Within r2SCAN, NiCo2 (Cmcm) is found to have an interband contribution to ε2 at 3 eV of 13 and an interband contribution to ε2 at 5 eV of 4.2. Within HSE06 with spin–orbit coupling, InAlSb (In content 93.75%)/InAsSb (Sb content 81.25%), pseudomorphic on In0.8125Al0.1875Sb(001) (remark: a layer has next to no gap) is found to have a conduction band offset of InAs0.1875Sb0.8125 with respect to In0.9375Al0.0625Sb of -0.306 eV, a valence band offset of In0.9375Al0.0625Sb with respect to InAs0.1875Sb0.8125 of 0.059 eV, a theoretical Eg(In0.9375Al0.0625Sb) of 0.209 eV and a theoretical Eg(InAs0.1875Sb0.8125) of -0.038 eV. TiTa2C2 (Immm) (on the lattice of HfTa2C2) was studied in r2SCAN, where its frequency of the lowest Γ-point optical mode (negative values denote imaginary frequencies) equals 134.1 cm^-1. InTi6C (R-3) was studied in r2SCAN, where its titanium site moment equals 0.07 Bohr magnetons.